crystal	space group	method	result
YFeF6	C2/m	rVV10	unit cell volume 217.3 Å³; number of atoms in the cell 16
tetragonal Ti2VIr2CuGa2	P-4m2	HISS	unit cell volume (Z = 1) 112.1 Å³
triclinic Cu11Nb6O26	P-1	r2SCAN+U	unit cell volume 513.4 Å³; number of atoms in the cell 43
rhombohedral NaBiSSe	R3m	PET-MAD-S 1.6 (machine-learned potential)	unit cell volume (hexagonal axes) 305.8 Å³; number of atoms in the cell 12; volume per atom 25.48 Å³
orthorhombic ZnAl2GeSe6	P21212	r2SCAN+rVV10	unit cell volume (Z = 4) 980.4 Å³
cubic CoNiAl2	Fm-3m	r²SCAN	unit cell volume 187.3 Å³; number of formula units Z 4; volume per atom 11.70 Å³
tetragonal NaBa2InO4	P4/mmm	r²SCAN	unit cell volume (8 atoms) 156.0 Å³
triclinic Cs2Rh3Nb3Te12	P1	r2SCAN+rVV10	unit cell volume 681.0 Å³; number of atoms in the cell 20